Simulation summary

DFT-HSE06 gives an anticotunnite Li2O(001) slab (5.8 Å thick) a surface IP of 4.5 eV.
r²SCAN+rVV10 predicts that SrAt2 in #164 (at 300 kelvin) has a phonon frequency at 50% of cumulative κ_lat (grain size 100 nm) of 27 1/cm and a phonon frequency at 90% of cumulative κ_lat (grain size 100 nm) of 111 1/cm.
DFT-r2SCAN predicts that GaSrLiN2 in #12 has an ion-clamped dielectric constant of 5.53, an ε_ionic of 14.5, a refraction index of 2.35, a birefringence δ of 0.021, a reflectance in the transparent region below the gap of 0.163 and an electronic polarisability of 9.31 Å³ per formula unit.
r²SCAN with HSE06 band edges predicts that a vacancy on the H sublattice in MgCsH3 in #166 (18h position, fractional coordinates 0.14, 0.86, 0.56) (remark: further charges may be stable) has a ZPL for capture of a valence-band hole (initial charge state 0) of 2.87 eV, a relaxation energy E_rel (hole capture, initial charge 0) of 0.86 eV, a mean energy of the phonons coupled to hole capture by a centre of charge 0 of 93 meV, a Huang–Rhys factor (lower bound) for hole capture in the 0 charge state of 9.3, a classical NMP hole-capture barrier (initial charge state 0) of 1.17 eV and an emission peak energy for radiative hole capture in charge state 0 of 2.01 eV.
DFT-r2SCAN gives dilute Ba at the vanadium position in V2B3 in #63 (remark: with a chemical potential of -1.53 eV for the replaced atom) an enthalpy of solution from the pure element of 10.37 eV.
r²SCAN+rVV10 gives MnAg5Br12 in #12 a ρλ along the worst axis of 86.0 ×10⁻¹⁶ Ω m² and a spin polarization of the current of 88 %.
r²SCAN+rVV10 predicts that Fm-3m SrS(100) on Pnma SrH2(011) has a W_sep of 0.617 J/m^2, a closest atomic contact across the interface of 2.48 angstrom and an interfacial dipole of -0.125 eV.
DFT-r2SCAN predicts that Ti2ZrSb in #63 has a C11 of 144 GPa, a C12 of 73.4 GPa, a C13 of 130 GPa, a C22 of 208 GPa, a C23 of 73.4 GPa and a C33 of 145 GPa.
DFT-r2SCAN gives CoScSi2 in #62 a zz component of the Sc electric-field-gradient tensor in its principal axis system of -1.89 ×10²¹ V/m², a scandium electric field gradient (EFG) asymmetry parameter of 0.43, an absolute value of the nuclear quadrupole coupling constant of scandium of 10.1 MHz, a highest-frequency Sc NQR line of 2.12 MHz, a zz component of the Co electric-field-gradient tensor in its principal axis system of -2.43 ×10²¹ V/m² and a cobalt electric field gradient (EFG) asymmetry parameter of 0.56.
DFT-r2SCAN gives Ti6In2O in Fm-3m (remark: without LO-TO splitting) an ω_max(Γ) of 413 1/cm.
r²SCAN+DMFT at 600 K with a fixed double counting gives MnTaB2 in #62 (double counting: fixed, bands: r2scan, kelvin: 600) a share of the density of states projected onto magnetic ions at the poorer gap edge in dynamical mean-field theory (0 if there is no gap or a wide band sets it) of 0.00 %.
r²SCAN + SOC gives Ca4BiSbS in I4mm (remark: The undoped crystal's own electrons and holes change the coefficient by 10 μV/K or more up to 10¹⁸ per cm³ at 900 K, and the second set's often at heavier doping and lower temperature too. Those values hang on the gap, and on giving electrons and holes the same relaxation time. r2SCAN usually makes a gap too narrow) an undoped thermopower S at 600 K with relaxation time inversely proportional to the DOS of 299 μV/K and an undoped thermopower S at 900 K with relaxation time inversely proportional to the DOS of 251 μV/K.